First-principles data

At the LDA level, rhombohedral Ba4TiRu3O12 (R-3m) (7.5 GPa) shows a density of states within about 0.4 eV of the Fermi level of 0.533 states/eV per atom and a largest spin moment on one atom of 0.012 μB.
According to r2SCAN+U, at 300 K with vibrations, rhombohedral NiTiF6 (R-3) has a volume at 300 K with vibrations by r2SCAN+U of 13.04 Å³ per atom.
According to r2SCAN+rVV10 with HSE06 band edges, a film of palladium(001) on niobium pentoxide (110) has an electron barrier of 1.59 eV.
According to r2SCAN+rVV10, orthorhombic RbAc2I7 (Cmmm) has a field gradient Vzz (Rb) of 0.95 ×10²¹ V/m², a field gradient's asymmetry (Rb) of 0.84, a quadrupole coupling size (Rb) of 3.07 MHz, a highest NQR line (Rb) of 1.70 MHz, a field gradient Vzz (Ac) of 7.88 ×10²¹ V/m² and a field gradient's asymmetry (Ac) of 0.71.